With r2SCAN + spin-orbit coupling, we obtain for C₂H₅KN₃O₃PS₂ (space group P1̄) a magnitude of the valence-band spin splitting of 0.00 meV, a valence-band spin-splitting constant of 0.00 eV Å, a spin-orbit-induced spin splitting in the conduction band of 0.00 meV and a spin-splitting strength α in the conduction band of 0.00 eV Å.
With r2SCAN + spin-orbit coupling, we obtain for LiLaSbH (space group P4/nmm) a magnitude of the valence-band spin splitting of 0.00 meV, a valence-band spin-splitting constant of 0.00 eV Å, a spin-orbit-induced spin splitting in the conduction band of 0.00 meV and a spin-splitting strength α in the conduction band of 0.00 eV Å.
Calculations on ICl₃ (space group P1̄) with r2SCAN + spin-orbit coupling yield a magnitude of the valence-band spin splitting of 0.00 meV, a valence-band spin-splitting constant of 0.00 eV Å, a spin-orbit-induced spin splitting in the conduction band of 0.00 meV and a spin-splitting strength α in the conduction band of 0.00 eV Å.
Calculations on GeNb(PO₄)₃ (space group R3c) with r2SCAN + spin-orbit coupling yield a magnitude of the valence-band spin splitting of 0.00 meV and a spin-orbit-induced spin splitting in the conduction band of 0.00 meV.
Calculations on Na₂MoTe₄O₁₂ (space group C2/c) with r2SCAN + spin-orbit coupling yield a magnitude of the valence-band spin splitting of 0.00 meV, a valence-band spin-splitting constant of 0.00 eV Å, a spin-orbit-induced spin splitting in the conduction band of 0.00 meV and a spin-splitting strength α in the conduction band of 0.00 eV Å.
With r2SCAN + spin-orbit coupling, we obtain for FrAlO2 (space group Fd-3m) a magnitude of the valence-band spin splitting of 0.00 meV, a valence-band spin-splitting constant of 0.00 eV Å, a spin-orbit-induced spin splitting in the conduction band of 0.00 meV and a spin-splitting strength α in the conduction band of 0.00 eV Å.
With r2SCAN + spin-orbit coupling, we obtain for C₁₀H₈Cl₃NOS (space group P1̄) a magnitude of the valence-band spin splitting of 0.00 meV, a valence-band spin-splitting constant of 0.00 eV Å, a spin-orbit-induced spin splitting in the conduction band of 0.00 meV and a spin-splitting strength α in the conduction band of 0.00 eV Å.
With r2SCAN + spin-orbit coupling, we obtain for Y(CN2)F (space group Cmcm) a magnitude of the valence-band spin splitting of 0.00 meV, a valence-band spin-splitting constant of 0.00 eV Å, a spin-orbit-induced spin splitting in the conduction band of 0.00 meV and a spin-splitting strength α in the conduction band of 0.00 eV Å.